{"compound": "TiNbO4", "space_group": "Cm", "system": "N substituting for O (site 7 of 9), 8.33% N", "method": "HSE", "remark": "doubtful: the result may have an error that comes from the set-up or the analysis", "DOS near E_F (about ±0.4 eV) [states/eV per atom]": 0.027}
{"compound": "Sc3Fe8Ga", "space_group": "Cm", "system": "Pt substituting for Fe (site 1 of 4), 1 in 24", "method": "r²SCAN", "DOS near E_F (about ±0.4 eV) [states/eV per atom]": 0.669, "spin polarization near the Fermi level [%]": -33.93, "net spin magnetization integrated over the cell [Bohr magnetons]": 46.52, "maximum local spin moment [Bohr magnetons]": 2.589}
{"compound": "Ca2PtSi", "space_group": "R3m", "system": "neutral Si-on-Pt antisite, 28-atom cell", "method": "HSE", "DOS near E_F (about ±0.4 eV) [states/eV per atom]": 0.496}
{"compound": "tetragonal In9Sn2Bi", "space_group": "No. 123", "system": "neutral antisite Sn on the In sublattice (site 2 of 4), 24-atom supercell", "method": "GGA-PBEsol", "DOS near E_F (about ±0.4 eV) [states/eV per atom]": 0.500}
{"compound": "rhombohedral LiIrPb2O6", "space_group": "No. 146", "method": "optB88-vdW", "DOS near E_F (about ±0.4 eV) [states/eV per atom]": 0.377}
{"compound": "TiNbNi", "space_group": "Ima2", "method": "SG4", "DOS near E_F (about ±0.4 eV) [states/eV per atom]": 1.140}
{"compound": "trigonal TaW3S3Se5", "space_group": "No. 156", "method": "HSE06+D3(BJ)", "DOS near E_F (about ±0.4 eV) [states/eV per atom]": 0.147}
{"compound": "tetragonal ThRh4B4", "space_group": "No. 137", "method": "GGA-PBEsol", "DOS near E_F (about ±0.4 eV) [states/eV per atom]": 0.414}